With r²SCAN, we obtain for Zr₂Cu₂Al₃ (Cmcm, orthorhombic) a width of the photon-energy range with hyperbolic dispersion of 0.00 eV and an absorptive part ε2 of the interband dielectric function averaged from 800 to 2500 nm of 40.
With r²SCAN, we obtain for CrPt on amorphous ZrO2 (remark: a learned potential made the glass; this method failed a lab check: effective work function on HfO₂) an effective work function (EWF) of 4.411 eV.
With r2SCAN+D4, we obtain for TaWTe₄ (Pmn2₁, orthorhombic) a volume per atom of 26 A^3/atom.
With PBEsol, we obtain for In2Fe2SbTe3 (Imm2) an electronic density of states near the Fermi level (within about 0.2 eV) of 1.323 states/eV per atom, a spin polarization ratio near the Fermi energy of -58.73 % and a maximum local spin moment of 2.767 μB.
Experiment gives Sn3(PO4)2 (amorphous) a density of 3.823 g/cm³ (290 K). Calculations on Sn₃(PO₄)₂ (tin(II) phosphate) (C2/c, monoclinic) with r²SCAN yield a crystal density of 4.38 g/cc.
With r2SCAN+U, we obtain for Ba₂YV₂F₁₁ (P3₂, trigonal) a distance to the convex hull of 83 meV/atom and a crystal density of 4.71 g/cc.
With r2SCAN+U, we obtain for Mo₁₃O₃₃ (P1, triclinic) a hole effective mass mh* at 2° from [100] of 2.5 m0, a hole mass 4° off the (010) normal of 16 m0 and a m* of holes at 2° from the normal to (001) of 29 m0.
Calculations on PaPuO4 (R-3m) with r²SCAN yield an effective mass of electrons of 3.60 m0.
Calculations on SrPbBi₄O₈ (Cm, monoclinic) with r2SCAN+D3(BJ) yield an average distance from the Pb site to its 7 nearest neighbors of 2.661 Å.
With HSE06 with spin–orbit coupling, we obtain for conduction-band electrons in Ca₂(CO₃)F₂ (Pbcn, orthorhombic) a 600 K Seebeck coefficient when doped to 1e+18 carriers per cubic centimeter of -787 uV/K, a 600 K Seebeck coefficient when doped to 1e+19 carriers per cubic centimeter of -589 uV/K, a 600 K Seebeck coefficient when doped to 1e+20 carriers per cubic centimeter of -390 uV/K and a 600 K Seebeck coefficient when doped to 1e+21 carriers per cubic centimeter of -191 uV/K.
Calculations on SrAl3Ge (I4mm) with r²SCAN yield a Fermi-level DOS projected onto Sr 4d orbitals (per eV per Sr atom) of 0.60, a Fermi-level DOS projected onto Al 3p orbitals (per eV per Al atom) of 0.29, a Fermi-level DOS projected onto Ge 4s orbitals (per eV per Ge atom) of 0.21 and a Fermi-level DOS projected onto Ge 4p orbitals (per eV per Ge atom) of 0.27.
Calculations on SrLaMo2O8 (I-4) with r2SCAN+U and HSE06 yield a high-frequency dielectric constant of 4.03, an ε_ionic of 9.22, a refr. index of 2.01, a birefringence Δn of 0.034, a sub-bandgap reflectance of 0.112 and an αe of 20.7 Å³ per formula unit.
With r²SCAN, we obtain for SrSn3 (R-3m) a bulk elastic modulus of 28 GPa.
With r2SCAN+U, we obtain for CsFe₃(SeO₃)₂F₆ (P3̄m1, trigonal) (at 300 K) a 50% thermal conductivity accumulation frequency at 100 nm grain size of 85 1/cm and a 90% thermal conductivity accumulation frequency at 100 nm grain size of 255 1/cm.
With r²SCAN, we obtain for InIrO₄ (P2₁/c, monoclinic) (at 600 K) a κph of 7.4 W/mK, an isotopically pure lattice thermal conductivity of 7.4 W/mK, a polycrystalline lattice thermal conductivity (100 nm grain size) of 5.4 W/mK, a thermal diffusivity of the lattice of 2.3 mm²/s, a heat capacity at constant volume (Cv) of 3.24 MJ/(m³ K) and a heat-capacity-weighted relative anharmonic linewidth (% of phonon frequency) of 2.0.
Calculations on MnTaWO₆ (P4₂nm, tetragonal) (at 600 K) with r2SCAN+U yield a κph of 3.4 W/mK, an isotopically pure lattice thermal conductivity of 3.4 W/mK, a polycrystalline lattice thermal conductivity (100 nm grain size) of 2.8 W/mK, a thermal diffusivity of the lattice of 1.0 mm²/s, a heat capacity at constant volume (Cv) of 3.29 MJ/(m³ K) and a heat-capacity-weighted relative anharmonic linewidth (% of phonon frequency) of 5.7.
Calculations on BaAu₄In₂ (I4/mmm, tetragonal) with r²SCAN yield an absorptive part of the interband relative permittivity at 0.5 eV of 72, an absorptive part of the interband relative permittivity at 0.75 eV of 69, an absorptive part of the interband relative permittivity at 1 eV of 46, an absorptive part of the interband relative permittivity at 1.25 eV of 37, an absorptive part of the interband relative permittivity at 1.5 eV of 32 and an absorptive part of the interband relative permittivity at 2 eV of 20.
Calculations on β-Sn (I41/amd) (+0.8% biaxial strain in the (100) plane) with LDA yield a softest optical mode frequency at q = 0 (negative if unstable) of 48.23 1/cm.
Calculations on Hf₃Rh₂PtAl₃ (P6̄2m, hexagonal) with SevenNet-0 (machine-learned potential) (remark: doubtful: it relaxed to a cell whose proportions differ from the given one's by over 8%; without LO-TO splitting) yield a highest optical phonon frequency at Γ of 286 1/cm.
With r²SCAN, we obtain for BaRuO₄F (P1̄, triclinic) a formation enthalpy of -1.9 eV per atom.
With r2SCAN+rVV10, we obtain for P63mc InN(11-20) on Pmc21 InGaN2(100) [wurtzite (11-20)] a work of separation (WoS) of 3.76 J m⁻², a shortest nearest-neighbor distance across the interface of 1.95 Å and a potential step due to the interface dipole of -0.86 eV.
With r2SCAN+rVV10, we obtain for La3AgO (Cmcm) a calculated Eg of 0.0 eV.
Calculations on Ac₂MnInO₆ (C2/m, monoclinic) with r2SCAN+U yield a distance to the convex hull of 37 meV/atom, a crystal density of 8.66 g/cc and a ΔEf with SOC of -2.908 eV per atom.
With r²SCAN, we obtain for DyIrGe₂ (Immm, orthorhombic) a C44 of 71.6 GPa, a C55 of 38.9 GPa and a C66 of 62.5 GPa.